With optB88-vdW, we obtain for Pb3Sb2S4Te2 [R-3m] a cell volume (hexagonal axes, 33 atoms) of 940.7 Å³.

Calculations on Ba$_{2}$HfTe$_{4}$ [I4/mmm] with DFT (PBE) yield a conventional cell volume of 544.7 Å³ and a number of atoms in the cell of 14.

Calculations on cubic Laves phase YRh$_{2}$ with BLYP yield a unit cell volume of 449.3 Å³ and a number of formula units Z of 8.

With DFT (PBE), we obtain for Ag$_{3}$Al [Fm-3m] a unit cell volume (16 atoms) of 274.8 Å³.

With DFT (PBEsol), we obtain for Nb$_{3}$W$_{2}$Mo [P2/m] a volume of the conventional unit cell (6 atoms) of 98.52 Å³.

Calculations on Heusler Pd$_{2}$HfSn with DFT (PBEsol) yield a cell volume V of 277.3 Å³ and a number of atoms in the cell of 16.

With r2SCAN+rVV10, we obtain for SiH$_{2}$SeS [P1] a unit cell volume (5 atoms) of 90.75 Å³ and a volume per atom of 18.15 Å³.

With PET-MAD-S 1.6 (machine-learned potential), we obtain for Li$_{3}$BiS$_{4}$ [I-42m] a cell volume of 360.3 Å³, a number of atoms in the cell of 16 and a volume per atom of 22.52 Å³.

Calculations on 24R-SiC with DFT (PBEsol) yield a unit cell volume (hexagonal axes) of 503.3 Å³ and a number of formula units Z of 24.

With MACE-MPA-0 (machine-learned potential), we obtain for Ni$_{2}$AgSn$_{4}$ [C2/m] a unit-cell volume of 288.8 Å³ and a number of formula units Z of 2.

Calculations on SrV$_{10}$O$_{15}$ [Cmce] with r2SCAN+U yield a unit cell volume (Z = 4) of 1112 Å³ and a volume per atom of 10.69 Å³.

With DFT (LDA), we obtain for Heusler Pd$_{2}$HfAl a unit cell volume (16 atoms) of 250.1 Å³.

With vdW-DF2, we obtain for YAl$_{2}$ [Fd-3m] a cell volume V (24 atoms) of 500.4 Å³.

With r2SCAN+SOC, we obtain for WRu2Al [Fm-3m] a unit-cell volume of 225.8 Å³, a number of atoms in the cell of 16 and a volume per atom of 14.11 Å³.

With rev-vdW-DF2, we obtain for MoOCl$_{4}$ [I4] a conventional cell volume (12 atoms) of 274.5 Å³.

Calculations on Sn2HfSSe5 [P3m1] with r2SCAN+rVV10 yield a volume of the unit cell of 229.9 Å³ and a number of atoms in the cell of 9.